r2SCAN+SOC predicts that electron carriers in tetragonal CuSrSF [P4/nmm, #129] has a thermoelectric power at 300 K and a carrier density of 1e+18 cm⁻³ of -363 μV K⁻¹, a thermoelectric power at 300 K and a carrier density of 1e+19 cm⁻³ of -177 μV K⁻¹ and a thermoelectric power at 300 K and a carrier density of 1e+20 cm⁻³ of -52 μV K⁻¹. r2SCAN+SOC predicts that holes in ZnInGaTe2Se2 [C2] has a thermoelectric power at 300 K and a carrier density of 1e+18 cm⁻³ of 388 μV K⁻¹, a thermoelectric power at 300 K and a carrier density of 1e+19 cm⁻³ of 207 μV K⁻¹, a thermoelectric power at 300 K and a carrier density of 1e+20 cm⁻³ of 85 μV K⁻¹ and a thermoelectric power at 300 K and a carrier density of 1e+21 cm⁻³ of 52 μV K⁻¹.